TlAg2RuCl8 (P2/m, #10) by r2SCAN+rVV10 -> separation of the two highest valence bands in the VBM spin channel 0.25 eV
Rb2TcBr5Cl (I4mm, #107) by r2SCAN+rVV10 -> separation of the two highest valence bands in the VBM spin channel 0.00 eV